Simulation summary

CaAl3 (space group R-3m) by r2SCAN → wavelength (dip in reflectance) 470 nm, reflectance (dip in reflectance) 65 %
orthorhombic ordered Sr0.5Ca0.5Ir (space group Amm2, no. 38) by r2SCAN → wavelength (dip in reflectance) 630 nm, reflectance (dip in reflectance) 35 %
primitive tetragonal YRh4B4 by r2SCAN → wavelength (dip in reflectance) 510 nm, reflectance (dip in reflectance) 49 %
NbRuRhSn (space group I-4m2) by r2SCAN → wavelength (dip in reflectance) 740 nm, reflectance (dip in reflectance) 52 %
tetragonal CaIr4Si3 (space group P4/mmm, no. 123) by r2SCAN → wavelength (dip in reflectance) 580 nm, reflectance (dip in reflectance) 43 %
Sr2AuIn6 (space group P-3m1) by r2SCAN → wavelength (dip in reflectance) 440 nm, reflectance (dip in reflectance) 56 %
tetragonal yttrium nickel borocarbide (YNi2B2C) (space group I4/mmm, no. 139) by r2SCAN → wavelength (dip in reflectance) 520 nm, reflectance (dip in reflectance) 48 %
orthorhombic Ti3PtC (space group Cmcm, no. 63) by r2SCAN → wavelength (dip in reflectance) 460 nm, reflectance (dip in reflectance) 43 %
orthorhombic Ag3Au (space group Pmmm, no. 47) by r2SCAN → wavelength (dip in reflectance) 410 nm, reflectance (dip in reflectance) 29 %
YPt2ZnGa2 (space group P-3m1) by r2SCAN → wavelength (dip in reflectance) 490 nm, reflectance (dip in reflectance) 39 %
hexagonal Ti6GaAs2 (space group P-62m, no. 189) by r2SCAN → wavelength (dip in reflectance) 530 nm, reflectance (dip in reflectance) 40 %
CaPdIn (space group P-62m) by r2SCAN → wavelength (dip in reflectance) 450 nm, reflectance (dip in reflectance) 42 %
orthorhombic BaHfCuAs3 (space group Cmcm, no. 63) by r2SCAN → wavelength (dip in reflectance) 540 nm, reflectance (dip in reflectance) 35 %
Heusler Ru2HfAl by r2SCAN → wavelength (dip in reflectance) 440 nm, reflectance (dip in reflectance) 32 %
monoclinic TiAu4Al (space group C2/m, no. 12) by r2SCAN → wavelength (dip in reflectance) 450 nm, reflectance (dip in reflectance) 50 %
A15 niobium-germanium by r2SCAN → wavelength (dip in reflectance) 430 nm, reflectance (dip in reflectance) 53 %
cubic SrLaAu2 (space group Fm-3m, no. 225) by r2SCAN → wavelength (dip in reflectance) 420 nm, reflectance (dip in reflectance) 16 %
cubic ZrPdCuAl (space group F-43m, no. 216) by r2SCAN → wavelength (dip in reflectance) 420 nm, reflectance (dip in reflectance) 35 %
tetragonal Mn3Ni (space group P4/mmm, no. 123) by r2SCAN → wavelength (dip in reflectance) 620 nm, reflectance (dip in reflectance) 41 %
LiAc2Pt4Si3 (space group P-4m2) by r2SCAN → wavelength (dip in reflectance) 420 nm, reflectance (dip in reflectance) 28 %
tetragonal MnGaGe (space group P4/nmm, no. 129) by r2SCAN → wavelength (dip in reflectance) 570 nm, reflectance (dip in reflectance) 49 %
orthorhombic BaSrSn2Bi (space group Imm2, no. 44) by r2SCAN+rVV10 → wavelength (dip in reflectance) 460 nm, reflectance (dip in reflectance) 39 %
tetragonal Ca2MgGaN (space group P4/mmm, no. 123) by r2SCAN → wavelength (dip in reflectance) 520 nm, reflectance (dip in reflectance) 26 %
tetragonal Mg4PdSn3 (space group P4/mmm, no. 123) by r2SCAN → wavelength (dip in reflectance) 420 nm, reflectance (dip in reflectance) 59 %